Computed values

Crystal & Symmetry & Case & Method & Remark & Result \\
\hline
SnTe$_{2}$S$_{6}$ & C2/m, monoclinic & valence-band holes & r2SCAN with spin–orbit coupling & The undoped crystal's own electrons and holes change the coefficient by 10 μV/K or more up to 10¹⁸ per cm³ at 600 K and up to 10¹⁹ at 900 K, and the second set's often at heavier doping and lower temperature too. Those values hang on the gap, and on giving electrons and holes the same relaxation time. r2SCAN usually makes a gap too narrow. HSE06 gives these bands a gap of 1.13 eV & peak thermoelectric power factor per relaxation time at 300 K 27 ×10¹⁰ W/(m K² s); peak thermoelectric power factor per relaxation time at 600 K 50 ×10¹⁰ W/(m K² s); peak thermoelectric power factor per relaxation time at 900 K 67 ×10¹⁰ W/(m K² s) \\
AgLa$_{5}$S$_{8}$ & I-4, tetragonal & mobile electrons & r2SCAN with spin–orbit coupling & - & peak thermoelectric power factor per relaxation time at 300 K 3.7 ×10¹⁰ W/(m K² s); peak thermoelectric power factor per relaxation time at 600 K 9.8 ×10¹⁰ W/(m K² s); peak thermoelectric power factor per relaxation time at 900 K 18 ×10¹⁰ W/(m K² s) \\
VTaCu$_{6}$S$_{8}$ & P-4m2, tetragonal & valence-band holes & HSE06 with spin–orbit coupling & - & peak thermoelectric power factor per relaxation time at 300 K 16 ×10¹⁰ W/(m K² s); peak thermoelectric power factor per relaxation time at 600 K 40 ×10¹⁰ W/(m K² s); peak thermoelectric power factor per relaxation time at 900 K 53 ×10¹⁰ W/(m K² s) \\
Mo$_{3}$CsS$_{3}$ & P6$_{3}$/m, hexagonal & mobile electrons & r2SCAN with spin–orbit coupling & The undoped crystal's own electrons and holes change the coefficient by 10 μV/K or more up to 10²⁰ per cm³ at 300 K, up to 10²⁰ at 600 K and up to 10²⁰ at 900 K, and the second set's often at heavier doping and lower temperature too. Those values hang on the gap, and on giving electrons and holes the same relaxation time. r2SCAN usually makes a gap too narrow. HSE06 gives these bands a gap of 0.02 eV & peak thermoelectric power factor per relaxation time at 600 K 4.5 ×10¹⁰ W/(m K² s); peak thermoelectric power factor per relaxation time at 900 K 2.7 ×10¹⁰ W/(m K² s) \\
Mo$_{2}$BaK$_{2}$O$_{8}$ & R-3m, rhombohedral & valence-band holes & r2SCAN with spin–orbit coupling & The holes are so heavy that they may hop rather than move in bands, which the calculation assumes & peak thermoelectric power factor per relaxation time at 300 K 8.7 ×10¹⁰ W/(m K² s); peak thermoelectric power factor per relaxation time at 600 K 13 ×10¹⁰ W/(m K² s); peak thermoelectric power factor per relaxation time at 900 K 13 ×10¹⁰ W/(m K² s) \\
RuPS & P21/c & holes & HSE06 with spin–orbit coupling & - & peak thermoelectric power factor per relaxation time at 300 K 15 ×10¹⁰ W/(m K² s); peak thermoelectric power factor per relaxation time at 600 K 40 ×10¹⁰ W/(m K² s); peak thermoelectric power factor per relaxation time at 900 K 62 ×10¹⁰ W/(m K² s) \\
AgTmSi & P-62m, hexagonal & mobile electrons & hybrid DFT (HSE06) & - & peak thermoelectric power factor per relaxation time at 300 K 2.5 ×10¹⁰ W/(m K² s); peak thermoelectric power factor per relaxation time at 600 K 6.5 ×10¹⁰ W/(m K² s); peak thermoelectric power factor per relaxation time at 900 K 10 ×10¹⁰ W/(m K² s) \\
In2Si2O7 & Fd-3m & electrons & r2SCAN with spin–orbit coupling & - & peak thermoelectric power factor per relaxation time at 300 K 2.3 ×10¹⁰ W/(m K² s); peak thermoelectric power factor per relaxation time at 600 K 6.3 ×10¹⁰ W/(m K² s); peak thermoelectric power factor per relaxation time at 900 K 11 ×10¹⁰ W/(m K² s) \\
Tl$_{6}$TeO$_{12}$ & R-3, rhombohedral & valence-band holes & r2SCAN with spin–orbit coupling & The undoped crystal's own electrons and holes change the coefficient by 10 μV/K or more up to 10²⁰ per cm³ at 300 K, up to 10²¹ at 600 K and up to 10²¹ at 900 K, and the second set's often at heavier doping and lower temperature too. Those values, of which some even have their sign reversed, hang on the gap, and on giving electrons and holes the same relaxation time. r2SCAN usually makes a gap too narrow. HSE06 gives these bands a gap of 0.81 eV; The holes are so heavy that they may hop rather than move in bands, which the calculation assumes & peak thermoelectric power factor per relaxation time at 300 K 11 ×10¹⁰ W/(m K² s); peak thermoelectric power factor per relaxation time at 600 K 7.0 ×10¹⁰ W/(m K² s); peak thermoelectric power factor per relaxation time at 900 K 0.35 ×10¹⁰ W/(m K² s) \\
ZnAlAsS & R3m & holes & r2SCAN with spin–orbit coupling & - & maximum S²σ/τ at 300 K for abs(S) ≥ 100 μV/K 5.1 ×10¹⁰ W/(m K² s) \\
Li2BaMg(PO4)2 & P-3 & holes & HSE06 with spin–orbit coupling & - & peak thermoelectric power factor per relaxation time at 300 K 19 ×10¹⁰ W/(m K² s); peak thermoelectric power factor per relaxation time at 600 K 26 ×10¹⁰ W/(m K² s); peak thermoelectric power factor per relaxation time at 900 K 25 ×10¹⁰ W/(m K² s) \\
KAlTe2 & I4/mcm & electrons & HSE06 with spin–orbit coupling & - & maximum S²σ/τ at 300 K for abs(S) ≥ 100 μV/K 2.4 ×10¹⁰ W/(m K² s); maximum S²σ/τ at 600 K for abs(S) ≥ 100 μV/K 12 ×10¹⁰ W/(m K² s) \\
indium(II) telluride & R3m, rhombohedral & valence-band holes & HSE06 with spin–orbit coupling & - & peak thermoelectric power factor per relaxation time at 300 K 3.2 ×10¹⁰ W/(m K² s); peak thermoelectric power factor per relaxation time at 600 K 8.5 ×10¹⁰ W/(m K² s); peak thermoelectric power factor per relaxation time at 900 K 15 ×10¹⁰ W/(m K² s) \\
Ag2Cr2O7 & P-1 & electrons & r2SCAN with spin–orbit coupling & The undoped crystal's own electrons and holes change the coefficient by 10 μV/K or more up to 10¹⁸ per cm³ at 900 K, and the second set's often at heavier doping and lower temperature too. Those values hang on the gap, and on giving electrons and holes the same relaxation time. r2SCAN usually makes a gap too narrow. HSE06 gives these bands a gap of 2.42 eV; The electrons are so heavy that they may hop rather than move in bands, which the calculation assumes & peak thermoelectric power factor per relaxation time at 300 K 11 ×10¹⁰ W/(m K² s); peak thermoelectric power factor per relaxation time at 600 K 14 ×10¹⁰ W/(m K² s); peak thermoelectric power factor per relaxation time at 900 K 14 ×10¹⁰ W/(m K² s) \\
germanium(II) oxide & Pbcm, orthorhombic & mobile electrons & r2SCAN with spin–orbit coupling & - & peak thermoelectric power factor per relaxation time at 300 K 13 ×10¹⁰ W/(m K² s); peak thermoelectric power factor per relaxation time at 600 K 38 ×10¹⁰ W/(m K² s); peak thermoelectric power factor per relaxation time at 900 K 70 ×10¹⁰ W/(m K² s) \\
Nb$_{2}$Ba$_{4}$O$_{9}$ & P-3m1, trigonal & valence-band holes & HSE06 with spin–orbit coupling & - & peak thermoelectric power factor per relaxation time at 300 K 18 ×10¹⁰ W/(m K² s); peak thermoelectric power factor per relaxation time at 600 K 30 ×10¹⁰ W/(m K² s); peak thermoelectric power factor per relaxation time at 900 K 35 ×10¹⁰ W/(m K² s) \\
InNaK$_{2}$P$_{2}$ & Ibam, orthorhombic & valence-band holes & HSE06 with spin–orbit coupling & - & maximum S²σ/τ at 300 K for abs(S) ≥ 100 μV/K 9.3 ×10¹⁰ W/(m K² s) \\
Pd$_{4}$Ti$_{3}$Sb$_{4}$ & I-42m, tetragonal & mobile electrons & r2SCAN with spin–orbit coupling & The undoped crystal's own electrons and holes change the coefficient by 10 μV/K or more up to 10¹⁸ per cm³ at 600 K and up to 10²⁰ at 900 K, and the second set's often at heavier doping and lower temperature too. Those values, of which some even have their sign reversed, hang on the gap, and on giving electrons and holes the same relaxation time & peak thermoelectric power factor per relaxation time at 300 K 15 ×10¹⁰ W/(m K² s); peak thermoelectric power factor per relaxation time at 600 K 37 ×10¹⁰ W/(m K² s); peak thermoelectric power factor per relaxation time at 900 K 47 ×10¹⁰ W/(m K² s) \\
calcium chromate(VI) & Cmcm, orthorhombic & mobile electrons & HSE06 with spin–orbit coupling & - & peak thermoelectric power factor per relaxation time at 300 K 17 ×10¹⁰ W/(m K² s); peak thermoelectric power factor per relaxation time at 600 K 23 ×10¹⁰ W/(m K² s); peak thermoelectric power factor per relaxation time at 900 K 22 ×10¹⁰ W/(m K² s) \\
ThCu$_{2}$K$_{2}$S$_{4}$ & C2/m, monoclinic & valence-band holes & HSE06 with spin–orbit coupling & - & peak thermoelectric power factor per relaxation time at 300 K 11 ×10¹⁰ W/(m K² s); peak thermoelectric power factor per relaxation time at 600 K 18 ×10¹⁰ W/(m K² s); peak thermoelectric power factor per relaxation time at 900 K 23 ×10¹⁰ W/(m K² s) \\
AlLa$_{3}$O$_{6}$ & Cmc2$_{1}$, orthorhombic & mobile electrons & HSE06 with spin–orbit coupling & - & peak thermoelectric power factor per relaxation time at 300 K 8.0 ×10¹⁰ W/(m K² s); peak thermoelectric power factor per relaxation time at 600 K 14 ×10¹⁰ W/(m K² s); peak thermoelectric power factor per relaxation time at 900 K 16 ×10¹⁰ W/(m K² s) \\
rhombohedral perovskite potassium niobium oxide & - & mobile electrons & r2SCAN with spin–orbit coupling & - & peak thermoelectric power factor per relaxation time at 300 K 21 ×10¹⁰ W/(m K² s); peak thermoelectric power factor per relaxation time at 600 K 60 ×10¹⁰ W/(m K² s); peak thermoelectric power factor per relaxation time at 900 K 96 ×10¹⁰ W/(m K² s) \\
perovskite lanthanum scandium oxide & - & valence-band holes & HSE06 with spin–orbit coupling & - & peak thermoelectric power factor per relaxation time at 300 K 15 ×10¹⁰ W/(m K² s); peak thermoelectric power factor per relaxation time at 900 K 27 ×10¹⁰ W/(m K² s) \\
CaHBr & P4/nmm & holes & HSE06 with spin–orbit coupling & - & maximum S²σ/τ at 300 K for abs(S) ≥ 100 μV/K 6.9 ×10¹⁰ W/(m K² s) \\